Calculated properties

- MgNbNi2 (space group P4/mmm): PET-OMat-S (machine-learned potential) unit cell volume (4 atoms) 56.67 Å³
- Sc6HfZr (space group Pmm2): DFT (LDA) conventional cell volume 175.5 Å³, number of atoms in the cell 8